Simulation summary

Within DFT (r2SCAN), Sr2LaSbO6 (space group Fm-3m) is found to have a field gradient Vzz (Sr) of 0.00 ×10²¹ V/m², a field gradient Vzz (La) of 0.00 ×10²¹ V/m², a field gradient Vzz (Sb) of 0.00 ×10²¹ V/m², a field gradient Vzz (O) of 4.33 ×10²¹ V/m², a field gradient's asymmetry (O) of 0.00 and a quadrupole coupling size (O) of 2.68 MHz.